First-principles data

When samarium oxybromide in P4/nmm is calculated with rev-vdW-DF2 (remark: doubtful: the average over energy may be far from the value at the Fermi level itself, and can even change the other way), the density of states within about 0.4 eV of the Fermi energy is 2.026 states/eV per atom. We ran r²SCAN on a Ru3W(001) slab in Pmm2 (Ru termination above Ru and W) and found that its electron work function is 4.7 eV. We ran r²SCAN on Zn12Au6Rh in R-3m and found that its g(EF) is 0.19 per eV per atom. When a fcc Pd(100) contact to TiO2(101) [I41/amd], coincidence cell 3 is calculated with r2SCAN+rVV10 with HSE06 band edges (remark: this method failed a lab check: a barrier's change between two metals on one substrate), the electron barrier height is 0.395 eV and the hole barrier height is 3.20 eV. As measured, Pd on TiO2 has a Schottky barrier for electrons of 0.67 eV (initial value in air, before hydrogen exposure). When BiSr3O6 in R-3 is calculated with r²SCAN, the Sr-projected mean phonon frequency is 134 1/cm, the Bi-projected mean phonon frequency is 118 1/cm and the O-projected mean phonon frequency is 332 1/cm. When In5AgRh4 in P4/mmm is calculated with r²SCAN, the absorption cross section per unit volume of a small sphere in water from 400 to 700 nm is 21 μm²/μm³ and the absorption cross section per unit volume of a small sphere in water from 700 to 1350 nm is 6.2 μm²/μm³. We ran r2SCAN+rVV10 on a tetragonal FePt(001)/tetragonal TiAlN2(001) [rock salt (100)] stack and found that its work of separation is 3.23 J m-2, its d_min (film–substrate) is 2.38 Å and its work function difference (film minus the substrate) is 3.46 eV. When ZnCuCsSe2 in Cmme is calculated with r2SCAN+rVV10, the mean atoms-in-molecules (AIM) basin volume for Cs is 36.2 Å3, the mean atoms-in-molecules (AIM) basin volume for Cu is 18.5 Å3, the mean atoms-in-molecules (AIM) basin volume for Zn is 14.0 Å3 and the mean atoms-in-molecules (AIM) basin volume for Se is 32.5 Å3. When NaErS2 in R-3m is calculated with r²SCAN, the single-axis r.m.s. amplitude of vibration of Na at 0 K is 7.0 pm, the single-axis r.m.s. amplitude of vibration of Na at room temperature is 12.8 pm, the single-axis r.m.s. amplitude of vibration of S at 0 K is 5.1 pm, the single-axis r.m.s. amplitude of vibration of S at room temperature is 8.9 pm, the single-axis r.m.s. amplitude of vibration of Er at 0 K is 3.4 pm and the single-axis r.m.s. amplitude of vibration of Er at room temperature is 8.6 pm. When aluminum silicon boron oxide glass (Al0.55Si0.26B0.19O1.63) is calculated with r2SCAN+rVV10 (remark: a learned potential made the glass; this method failed its lab check; its conductivities tend to be low), the harmonic (Allen-Feldman) thermal conductivity at 600 K is 1.23 W/(m·K). When Zn2Sr2SiGe in P-6m2 is calculated with PET-OMat-S (machine-learned potential), the B0 is 45 GPa. We ran r2SCAN+rVV10 on VLiCs2S4 in Fddd and found that its computed energy gap is 1.8 eV. When In2Pt5Ba in C2/m is calculated with r²SCAN, the net magnetic moment μ is 0.0 Bohr magnetons per atom. We ran r2SCAN+rVV10 on C8H8O3 in P-1 and found that its VB1–VB2 splitting is 0.02 eV. We ran r²SCAN on SnIn2Mg3 in P4/mmm and found that its absorption cross section per unit volume of a small sphere in water from 400 to 700 nm is 6.3 μm²/μm³ and its absorption cross section per unit volume of a small sphere in water from 700 to 1350 nm is 2.8 μm²/μm³. When AuPd4Y in F-43m is calculated with r²SCAN, the mean net atomic charge of Y from Bader analysis is 1.86 e, the mean net atomic charge of Pd from Bader analysis is -0.34 e and the mean net atomic charge of Au from Bader analysis is -0.50 e.